[DFT (r2SCAN)] RbHoO2 (R-3m) (remark: 4f moments left out): total magnetization per formula unit = 0.00 μ_B
[DFT (r2SCAN)] MnCo4Al2Ga (Pmmm) (remark: doubtful; another spin order may be lower): total magnetization per formula unit = 4.83 μ_B
[DFT (PBEsol)] Pb2MnMoO6 (I4/m) (remark: doubtful; another spin order may be lower): total magnetization per formula unit = 3.36 μ_B
[ωB97X] MnRb2CsO4 (I-42m) (remark: other calculations of this phase find no net moment): total magnetization per formula unit = 2.0 μ_B